Simulation summary

Compound & Symmetry & Method & Remark & Mixing energy relative to Y$_{2}$Si$_{2}$O$_{7}$ and Y$_{2}$Ge$_{2}$O$_{7}$ in the P21/m structure [meV per atom] \\
\hline
Y$_{2}$SiGeO$_{7}$ & P2$_{1}$/m, monoclinic & SOGGA11 & doubtful: it includes the strain energy of another functional's geometry & 0.848 \\